GaAlTe2 (Pnma, #62) by PET-OMat-S (machine-learned potential) => volume of the conventional unit cell 495.4 Å³, number of formula units Z 4
GeSn6C (P3m1, #156) by HSE03 => unit cell volume 228.7 Å³, number of formula units Z 1
Cd2GaAl (C2/m, #12) by r2SCAN+SOC => conventional cell volume 157.6 Å³, number of formula units Z 2, volume per atom 19.70 Å³
GeS (R3m) by DFT-PBEsol => conventional cell volume (hexagonal axes) 116.0 Å³, number of atoms in the cell 6, volume per atom 19.33 Å³
Sc3S4 (I4/mmm, #139) by r2SCAN+rVV10 => conventional cell volume (14 atoms) 272.7 Å³
Rb2NaHfOF5 (I4mm) by DFT-r2SCAN => unit cell volume 326.8 Å³, number of formula units Z 2, volume per atom 16.34 Å³
PtPdSi4 (P4/mmm, #123) by AM05 => unit cell volume 94.71 Å³, number of formula units Z 1
Li2Cu2F7 (Cc, #9) by DFT-r2SCAN => cell volume (44 atoms) 506.9 Å³
CaAg2SiS3Se (P1, #1) by r2SCAN+SOC => conventional cell volume 177.1 Å³, number of atoms in the cell 8, volume per atom 22.14 Å³
Zr2O (Pnnm, #58) by SevenNet-0 (machine-learned potential) (remark: doubtful: it relaxed to a cell whose proportions differ from the given one's by over 8%) => cell volume V (6 atoms) 98.51 Å³
BSb (boron antimonide) (P42/mnm, #136) by DFT-r2SCAN => conventional cell volume 153.2 Å³, number of atoms in the cell 8
Cs3RbCu2P2 (Pm) by DFT-r2SCAN => cell volume 257.5 Å³, number of atoms in the cell 8
Li3Sb(OH)6Cl2 (R-3m, #166) by DFT-r2SCAN => cell volume V (hexagonal axes, Z = 3) 578.3 Å³, volume per atom 10.71 Å³
zinc-blende beryllium telluride by DFT (LDA) => unit cell volume 171.7 Å³, number of formula units Z 4
Cu12Zn3Sn (P4/mmm) by MACE-MPA-0 (machine-learned potential) => unit cell volume (Z = 1) 207.4 Å³
Ta2VB4 (Immm, #71) by DFT-r2SCAN => volume of the conventional unit cell (14 atoms) 137.4 Å³, volume per atom 9.813 Å³
AlVO4-type aluminium orthophosphate by DFT-r2SCAN => unit cell volume (36 atoms) 367.6 Å³
SnPb2Se3 (P-3m1, #164) by DFT-PBEsol => unit cell volume 166.3 Å³, number of formula units Z 1, volume per atom 27.72 Å³
NiTi2O2(PO4)2 (P21/c, #14) by r2SCAN+U => unit cell volume 344.7 Å³, number of atoms in the cell 30, volume per atom 11.49 Å³
Al5As4P (I-4) by PET-OMat-S+D3(BJ) (machine-learned potential) => conventional cell volume 444.6 Å³, number of formula units Z 2
Zr3Ge3N8 (C2, #5) by DFT-PBE => conventional cell volume (Z = 2) 365.0 Å³
Au2NbSe (R-3m, #166) by DFT-r2SCAN => unit-cell volume (hexagonal axes) 248.4 Å³, number of formula units Z 3, volume per atom 20.70 Å³
NbTeSe4 (C2/c, #15) by rVV10 => unit cell volume (24 atoms) 624.8 Å³, volume per atom 26.03 Å³
RhIn3 (Pnma, #62) by PET-OMat-S (machine-learned potential) => unit cell volume 342.0 Å³, number of atoms in the cell 16